First-principles data

Rb₂Mn₃Se₄ [#72] / r2SCAN+rVV10 / total spin moment: 0.00 μB per formula unit